{"compound": "Ir3Zn2Ge", "space_group": "P-3m1", "method": "PBEsol, quasi-harmonic to first order, at constant pressure, with the electrons' part, if any", "isobaric heat capacity C_p at 300 K (PBEsol) [J/(mol K)]": 145.8}
{"compound": "YCuSi", "space_group": "P6_3/mmc", "method": "PBEsol, quasi-harmonic to first order, at constant pressure", "isobaric heat capacity C_p at 300 K (PBEsol) [J/(mol K)]": 70.8}
{"compound": "YbAg4", "space_group": "Pnma", "method": "PBEsol, quasi-harmonic to first order, at constant pressure, with the electrons' part, if any", "isobaric heat capacity C_p at 300 K (PBEsol) [J/(mol K)]": 130.5}
{"compound": "lithium aluminum oxide (LiAlO2)", "space_group": "I-42d", "method": "PBEsol, quasi-harmonic to first order, at constant pressure", "isobaric heat capacity C_p at 300 K (PBEsol) [J/(mol K)]": 68.4, "lab value": "LiAlO2 (α, R-3m): heat capacity = 67.83 J/(mol K) (298.15 K)"}
{"compound": "PaIr2Ga", "space_group": "P6_3/mmc", "method": "PBEsol, quasi-harmonic to first order, at constant pressure, with the electrons' part, if any", "isobaric heat capacity C_p at 300 K (PBEsol) [J/(mol K)]": 100.4}
{"compound": "NdRu2B2", "space_group": "Fddd", "method": "PBEsol, quasi-harmonic to first order, at constant pressure, with the electrons' part, if any", "isobaric heat capacity C_p at 300 K (PBEsol) [J/(mol K)]": 103.5}
{"compound": "LaTcSi3", "space_group": "I4mm", "method": "PBEsol, quasi-harmonic to first order, at constant pressure", "isobaric heat capacity C_p at 300 K (PBEsol) [J/(mol K)]": 115.5}
{"compound": "SmPdP", "space_group": "P6_3/mmc", "method": "PBEsol, quasi-harmonic to first order, at constant pressure, with the electrons' part, if any", "isobaric heat capacity C_p at 300 K (PBEsol) [J/(mol K)]": 72.0}
{"compound": "MgHfN2", "space_group": "R-3m", "method": "PBEsol, quasi-harmonic to first order, at constant pressure", "isobaric heat capacity C_p at 300 K (PBEsol) [J/(mol K)]": 77.6}
{"compound": "CaNdAlO4", "space_group": "I4mm", "method": "PBEsol, quasi-harmonic to first order, at constant pressure", "isobaric heat capacity C_p at 300 K (PBEsol) [J/(mol K)]": 139.3}
{"compound": "Yb2TlGe2", "space_group": "P4/mbm", "method": "PBEsol, quasi-harmonic to first order, at constant pressure, with the electrons' part, if any", "isobaric heat capacity C_p at 300 K (PBEsol) [J/(mol K)]": 129.5}
{"compound": "DyTaOs2", "space_group": "Fm-3m", "method": "PBEsol, quasi-harmonic to first order, at constant pressure", "isobaric heat capacity C_p at 300 K (PBEsol) [J/(mol K)]": 97.6}
{"compound": "AuCu3-type YTl3", "space_group": "Pm-3m", "method": "PBEsol, quasi-harmonic to first order, at constant pressure, with the electrons' part, if any", "isobaric heat capacity C_p at 300 K (PBEsol) [J/(mol K)]": 103.6}
{"compound": "yttrium tetraboride (YB4)", "space_group": "P4/mbm", "method": "PBEsol, quasi-harmonic to first order, at constant pressure, with the electrons' part, if any", "isobaric heat capacity C_p at 300 K (PBEsol) [J/(mol K)]": 73.5}
{"compound": "YB2C2", "space_group": "Pbcn", "method": "PBEsol, quasi-harmonic to first order, at constant pressure, with the electrons' part, if any", "isobaric heat capacity C_p at 300 K (PBEsol) [J/(mol K)]": 69.5}
{"compound": "LaRuSi3", "space_group": "I4mm", "method": "PBEsol, quasi-harmonic to first order, at constant pressure", "isobaric heat capacity C_p at 300 K (PBEsol) [J/(mol K)]": 114.5}
{"compound": "BaMg2Au4", "space_group": "I4/mmm", "method": "PBEsol, quasi-harmonic to first order, at constant pressure, with the electrons' part, if any", "isobaric heat capacity C_p at 300 K (PBEsol) [J/(mol K)]": 178.5}
{"compound": "LaRhSb", "space_group": "Pnma", "method": "PBEsol, quasi-harmonic to first order, at constant pressure, with the electrons' part, if any", "isobaric heat capacity C_p at 300 K (PBEsol) [J/(mol K)]": 76.2}
{"compound": "TaTc", "space_group": "Pm-3m", "method": "PBEsol, quasi-harmonic to first order, at constant pressure", "isobaric heat capacity C_p at 300 K (PBEsol) [J/(mol K)]": 47.4}
{"compound": "LiHgCd2", "space_group": "Cmcm", "method": "PBEsol, quasi-harmonic to first order, at constant pressure", "isobaric heat capacity C_p at 300 K (PBEsol) [J/(mol K)]": 102.4}
{"compound": "quadruple perovskite LaCu3Mn4O12", "method": "PBEsol, quasi-harmonic to first order, at constant pressure, with the electrons' part, if any", "isobaric heat capacity C_p at 300 K (PBEsol) [J/(mol K)]": 398}
{"compound": "hexagonal ZrP", "space_group": "P63/mmc", "method": "PBEsol, quasi-harmonic to first order, at constant pressure", "isobaric heat capacity C_p at 300 K (PBEsol) [J/(mol K)]": 44.8}
{"compound": "KAl(CO3)2", "space_group": "R-3", "method": "PBEsol, quasi-harmonic to first order, at constant pressure, with the electrons' part, if any", "isobaric heat capacity C_p at 300 K (PBEsol) [J/(mol K)]": 154}
{"compound": "HoAuCd", "space_group": "P-62m", "method": "PBEsol, quasi-harmonic to first order, at constant pressure, with the electrons' part, if any", "isobaric heat capacity C_p at 300 K (PBEsol) [J/(mol K)]": 76.2}